With r2SCAN, we obtain for Ti2MoAl (space group Fm-3m) a wavenumber of the lowest-lying optical phonon at the Brillouin zone centre (negative if imaginary) of 178.6 cm⁻¹, a directionally averaged linear coefficient of thermal expansion (CTE) at 300 K of 6.816 10⁻⁶/K, a Grüneisen coefficient at a temperature of 300 K of 1.356, a heat capacity at 300 K under constant pressure of 92.20 J/(mol K) and an entropy (298.15 K) of 104.36 J/(mol K).